formula, symmetry, functional, result
C4HfNbW2, Pmm2, r2SCAN meta-GGA, volume of the unit cell (8 atoms) 88.18 Å³; volume per atom 11.02 Å³
F6Fr2Ni, Fm-3m, DFT (PBEsol), conventional cell volume (36 atoms) 730.3 Å³; volume per atom 20.29 Å³